* SnIn2S2Te2 (space group I-4m2): PET-OMAD-S (machine-learned potential) cell volume 373.1 Å³, number of formula units Z 2
* RuIr8 (space group I4/mmm): DFT-r2SCAN unit cell volume (Z = 2) 254.2 Å³, volume per atom 14.12 Å³
* HfTi2GeO8 (space group Pmmm): AM05 volume of the unit cell 128.6 Å³, number of atoms in the cell 12, volume per atom 10.72 Å³
* NbSe2Cl2 (space group C2/m): r2SCAN+D3(BJ)-ATM+SOC unit cell volume (20 atoms) 472.8 Å³
* RbTaP2O8 (space group C2/m): DFT-r2SCAN cell volume (24 atoms) 378.7 Å³
* WCrO6 (space group Pmm2): LDA+U (remark: doubtful) conventional cell volume (Z = 1) 102.1 Å³, volume per atom 12.76 Å³
* Al6As2PSb3 (space group P31m): SCAN cell volume V 306.3 Å³, number of atoms in the cell 12
* Cu5O2(AsO4)2 (space group P-1): DFT-r2SCAN conventional cell volume 195.8 Å³, number of formula units Z 1
* Si25C23 (space group P3m1): DFT-r2SCAN volume of the conventional unit cell (Z = 1) 512.6 Å³
* LaLu3O6 (space group P63/m): r2SCANh cell volume V (Z = 2) 304.0 Å³
* CdIr3 (space group Imm2): HSE12 unit cell volume (8 atoms) 119.3 Å³
* Ca6Fe2O (space group Fm-3m): PET-OMat-S (machine-learned potential) volume of the unit cell (36 atoms) 1017 Å³
* Li2VO2 (space group P-3m1): r2SCAN+U unit-cell volume (5 atoms) 43.65 Å³, volume per atom 8.730 Å³
* In8Te3Se3S2 (space group Pm): PET-MAD-S 1.6+D3(BJ) (machine-learned potential) unit cell volume 492.3 Å³, number of formula units Z 1
* K5Li3O4 (space group P-43m): DFT (LDA) unit cell volume 196.3 Å³, number of atoms in the cell 12, volume per atom 16.36 Å³
* PtSnS (space group Pmn21): DFT-PBE cell volume V (Z = 2) 123.7 Å³, volume per atom 20.61 Å³